Computed values

optB88-vdW gives Nb2Ru (P-3m1) a unit cell volume of 99.45 Å³ and a number of atoms in the cell of 6.

DFT-PBEsol gives Gd2Ir3Ga (R-3m) a unit cell volume (hexagonal axes, Z = 3) of 317.2 Å³.

DFT-PBEsol gives InAlO3 (R32) a unit cell volume (hexagonal axes, Z = 6) of 317.7 Å³ and a volume per atom of 10.59 Å³.

B3LYP+SOC predicts that BaSrCdSb2 (Cm) has a unit cell volume (Z = 4) of 762.5 Å³.

LAK gives Ta3TiC4 (Cmmm) a unit cell volume of 177.9 Å³, a number of atoms in the cell of 16 and a volume per atom of 11.12 Å³.

DFT (LDA) predicts that nickel has a unit cell volume of 40.14 Å³ and a number of atoms in the cell of 4.

hybrid DFT (HSE06) predicts that KMg2Cd2Sb3 (R-3m) has a unit cell volume (hexagonal axes) of 742.7 Å³ and a number of formula units Z of 3.

DFT (r2SCAN) gives AgTiBS4 (Cmcm) a unit cell volume of 485.2 Å³, a number of formula units Z of 4 and a volume per atom of 17.33 Å³.

MACE-MPA-0 (machine-learned potential) predicts that YLuC3N6 (R3) has a unit cell volume (hexagonal axes) of 520.2 Å³ and a number of formula units Z of 3.

DFT (r2SCAN) gives TiMo (Pm-3m) a unit cell volume (Z = 1) of 31.36 Å³.

PET-OMat-S (machine-learned potential) gives cadmium sulphide (P63mc) a unit cell volume of 418.4 Å³ and a number of atoms in the cell of 16.

r²SCAN+rVV10 predicts that Cs2Zn3S4 (C222) has a unit cell volume of 447.8 Å³ and a number of atoms in the cell of 18.

PET-MAD-S 1.6 (machine-learned potential) predicts that MgNi (Pm-3m) has a unit cell volume (Z = 1) of 27.24 Å³.

hybrid DFT (HSE06) predicts that potassium thioarsenate (Pnma) has a unit cell volume of 937.6 Å³ and a number of formula units Z of 4.

DFT-PBEsol predicts that SrFeSb2O6 (R3) has a unit cell volume (hexagonal axes) of 434.8 Å³ and a number of formula units Z of 3.

HSEsol predicts that ZnBe2Pt2S5 (Imm2) has a unit cell volume (Z = 2) of 334.8 Å³.